DFT results

Y3Th (Pm-3m) / DFT (r2SCAN) / volume of the conventional unit cell 131.2 Å³ / number of atoms in the cell 4 / volume per atom 32.79 Å³